hexagonal AgSrSb (No. 194)
functional: r2SCAN+rVV10
electric field gradient V<sub>zz</sub> at Sr: 0.21 ×10²¹ V/m²
strontium electric field gradient (EFG) asymmetry parameter: 0.00
Sr quadrupolar coupling magnitude: 1.54 MHz
max. NQR freq. (Sr): 0.257 MHz
electric field gradient V<sub>zz</sub> at Ag: 16.1 ×10²¹ V/m²
silver electric field gradient (EFG) asymmetry parameter: 0.00

monoclinic SnIrS<sub>4</sub> (No. 10)
functional: LDA (VWN)
calculated energy band gap: 0.00 eV

CaO<sub>2</sub>(001) (I4/mmm) deposited on TlF(100) (Pbcm)
functional: r2SCAN+rVV10
W<sub>sep</sub>: 0.30 J m-2
shortest distance across the interface: 2.91 angstrom
potential step due to the interface dipole: -0.16 eV

monoclinic Ga<sub>6</sub>Sr<sub>5</sub>O<sub>14</sub> (No. 14)
functional: DFT-HSE06
calculated direct band gap: 4.76 eV

chalcopyrite ZnGeP2 (I-42d), -1% biaxial strain in the (110) plane
functional: SevenNet-0 (machine-learned potential)
energy relative to the unstrained structure: 1.311 meV per atom
average in-plane stress (tensile positive): -1.028 GPa

cubic HgLi<sub>3</sub> (No. 225)
functional: PBEsol + SOC
superconducting gap parameter Δ: 0.32 meV
spread in the pairing gap Δ: 33 %
London penetration length: 41 nm
coherence length in the superconducting state: 300 nm
renormalized Sommerfeld coefficient γ<sub>0</sub>(1 + λ<sub>ep</sub>): 6.9 mJ/(K² mol of formula units)
N_↑(E<sub>F</sub>) + N_↓(E<sub>F</sub>): 0.42 per eV per atom

Co<sub>x</sub>Mg<sub>1−x</sub>F<sub>2</sub> (x = 0.75) (No. 136), random-alloy phase
functional: r2SCAN+U
mean atomic volume: 11.5 Å3/atom

trigonal PtPdTeO<sub>6</sub> (No. 163)
functional: DFT-HSE06
high-frequency dielectric constant: 5.74
refractive index n: 2.40
optical birefringence: 0.260
below-gap reflectance: 0.169
electronic polarisability: 15.7 Å³ per formula unit

tetragonal Ru<sub>2</sub>CoV<sub>3</sub> (No. 123)
functional: DFT-r2SCAN
bulk resistivity times mean free path along the axis where the product is largest: 21.5 ×10⁻¹⁶ Ω m²
spin polarization of the current: 0.0 %

monoclinic Cu1 Mo2 O8 Sb1 (C2/c, monoclinic)
functional: DFT-r2SCAN
rms atomic displacement of copper per Cartesian direction at 0 K: 0.049 angstrom
rms atomic displacement of molybdenum per Cartesian direction at 0 K: 0.033 angstrom
rms atomic displacement of antimony per Cartesian direction at 0 K: 0.035 angstrom
rms atomic displacement of oxygen per Cartesian direction at 0 K: 0.058 angstrom

interface of In<sub>x</sub>Ga<sub>1−x</sub>Sb (x = 0.1875) with In<sub>x</sub>Al<sub>1−x</sub>As (x = 0.875), (001) orientation, at the in-plane lattice constant of GaSb
functional: HSE06 + SOC
conduction band offset (In<sub>0.875</sub>Al<sub>0.125</sub>As relative to In<sub>0.1875</sub>Ga<sub>0.8125</sub>Sb): -0.641 eV
valence band offset (In<sub>0.1875</sub>Ga<sub>0.8125</sub>Sb relative to In<sub>0.875</sub>Al<sub>0.125</sub>As): 0.664 eV
calculated E<sub>g</sub>(In<sub>0.1875</sub>Ga<sub>0.8125</sub>Sb): 0.425 eV
calculated E<sub>g</sub>(In<sub>0.875</sub>Al<sub>0.125</sub>As): 0.448 eV

orthorhombic CrAlNa<sub>2</sub>F<sub>8</sub> (No. 65)
functional: r2SCAN+U
local magnetic moment on Cr: 2.36 μ_B